DFT results

Formula & Space group & Method & Result \\
\hline
C$_{10}$H$_{8}$Cl$_{2}$N$_{8}$Zn & Cc & r2SCAN+rVV10 & energy above hull 172 meV/atom; cohesive energy 4.94 eV/atom; density 1.91 g/cm³ \\
MgRbCs$_{2}$I$_{5}$ & Immm & r2SCAN+rVV10 & energy above hull 60 meV/atom; cohesive energy 2.82 eV/atom; density 3.94 g/cm³; formation energy with spin-orbit coupling -1.527 eV/atom \\